Simulation summary

[MACE-MPA-0 (machine-learned potential)] Ga3PSb2 [I-4m2]: unit cell volume (Z = 2) = 317.9 Å³
[r²SCAN] Cu1 O2 Pd1 [Pmm2]: unit cell volume = 93.20 Å³, number of atoms in the cell = 8
[LDA] Pt2InAs [Pmn21]: unit cell volume (8 atoms) = 139.6 Å³
[HSE06] Ba1 O9 Ta7 [P4/mmm]: unit cell volume (Z = 1) = 216.8 Å³, volume per atom = 12.75 Å³
[PET-OMat-S (machine-learned potential)] Al1 As2 Ca1 Cu1 [Pmmm]: unit cell volume (5 atoms) = 130.6 Å³, volume per atom = 26.11 Å³
[PBEsol] Cu1 Pt3 Si6 [R-3m]: unit cell volume (hexagonal axes) = 468.4 Å³, number of formula units Z = 3
[r²SCAN+U] chromium(II) orthosilicate (Cr2SiO4) [Fddd]: unit cell volume = 615.4 Å³, number of atoms in the cell = 56
[MACE-MPA-0 (machine-learned potential)] Al2 In2 N1 P3 [Cm]: unit cell volume (Z = 2) = 330.5 Å³, volume per atom = 20.66 Å³
[PET-OMat-S (machine-learned potential)] Cu1 Pt1 Rh1 Ti1 [Pmmm]: unit cell volume (Z = 1) = 56.48 Å³
[r²SCAN] Ce1 Ge2 Mn2 [I4/mmm]: unit cell volume = 190.2 Å³, number of atoms in the cell = 10
[r²SCAN+rVV10] Si4 W3 [I4/mmm]: unit cell volume = 191.4 Å³, number of formula units Z = 2, volume per atom = 13.67 Å³
[HSE06] Al1 As2 Ga5 P4 [P3m1]: unit cell volume (Z = 1) = 258.4 Å³, volume per atom = 21.53 Å³
[r²SCAN] Be4 Co3 S7 [C2]: unit cell volume (28 atoms) = 446.9 Å³, volume per atom = 15.96 Å³
[r²SCAN] Ca2 O3 V1 [Immm]: unit cell volume = 153.6 Å³, number of atoms in the cell = 12, volume per atom = 12.80 Å³
[SevenNet-0 (machine-learned potential)] Ce2ZrSe6 [P-3m1] (remark: doubtful: it relaxed to a cell whose proportions differ from the given one's by over 8%): unit cell volume (Z = 1) = 237.5 Å³
[RPBE] W2MoSi6 [C222]: unit cell volume = 246.6 Å³, number of atoms in the cell = 18, volume per atom = 13.70 Å³
[r²SCAN] Pd1 Ru6 Sn4 [P3m1] (remark: doubtful): unit cell volume (Z = 1) = 186.8 Å³
[r²SCAN+rVV10] Bi1 Ca2 Te4 Tl1 [Pmmm]: unit cell volume (Z = 1) = 265.9 Å³
[MS0] L12 PtPd3 [Pm-3m]: unit cell volume (Z = 1) = 58.19 Å³
[RPBE] NiAs-type PtSn [P63/mmc]: unit cell volume (Z = 2) = 85.01 Å³
[r²SCAN] BaCu [P63/mmc]: unit cell volume = 286.9 Å³, number of formula units Z = 4, volume per atom = 35.86 Å³
[LDA] Hf2 S2 Se4 Zr1 [P3m1]: unit cell volume (9 atoms) = 203.0 Å³
[PBEsol] In2AlAs3 [I-4m2]: unit cell volume (Z = 2) = 315.8 Å³
[r²SCAN] Ca1 Cr1 F6 [R-3m]: unit cell volume (hexagonal axes, Z = 3) = 277.4 Å³
[rigid-ion Morse (force field)] rock-salt barium oxide: unit cell volume = 166.5 Å³, number of atoms in the cell = 8, volume per atom = 20.81 Å³
[MACE-MPA-0 (machine-learned potential)] Lu2TaN3O [Immm]: unit cell volume = 185.5 Å³, number of formula units Z = 2
[PBEsol] Y10CdAg [I4/mmm]: unit cell volume (Z = 2) = 688.8 Å³
[HSE06] K4 Pd2 Se3 Te1 [Cm]: unit cell volume = 594.0 Å³, number of atoms in the cell = 20
[r²SCAN] Cu4 Pt8 Y1 [I4/mmm]: unit cell volume = 392.6 Å³, number of atoms in the cell = 26
[PBEsol] CoNiAs [P4/nmm]: unit cell volume (Z = 2) = 72.12 Å³
[AM05] As2 Ga3 N1 [P3m1]: unit cell volume = 115.2 Å³, number of atoms in the cell = 6
[r²SCAN] Pt1 Si1 V1 [Pnma]: unit cell volume (Z = 4) = 172.8 Å³